Simulation summary

formula & symmetry & system & theory & remark & formation energy [eV] \\
\hline
Al$_{2}$PAs & Pmn2$_{1}$ & H$_{\mathrm{i}}^{0}$, 32-atom cell, μ$_{i}$ = μ$_{i}$(pure element) & DFT-PBEsol & - & 1.88 \\
1T-SiS$_{2}$ & - & V$_{\mathrm{Si}}^{0}$, Si-rich & DFT (r2SCAN) & - & 4.07 \\
Ge$_{4}$SSe$_{2}$Te & Pm & V$_{\mathrm{Se}}^{0}$ (site 2 of 2), 32-atom cell, μ$_{i}$ = μ$_{i}$(pure element) & SevenNet-l3i5 (machine-learned potential) & doubtful: it includes the strain energy of another functional's geometry & 1.83 \\
In$_{2}$GeSiO$_{7}$ & Cm & H$_{\mathrm{i}}^{0}$, 33-atom cell, μ$_{i}$ = μ$_{i}$(pure element) & DFT-PBE & - & 0.61 \\